compound	space group	theory	result
B7CoNb3	Cmcm	r²SCAN	electronic DOS at the Fermi energy 0.37 per eV per atom
InMnS3Y	Pnma	r²SCAN+rVV10	calculated Eg (direct) 1.92 eV
Ge2MgNiO6	C2/c	r²SCAN+U	magnetization M 0.00 Bohr magnetons per atom
Ga2La2Y	P4/mbm	r²SCAN	bulk resistivity times mean free path along the axis where the product is largest 22.5 ×10⁻¹⁶ Ω m²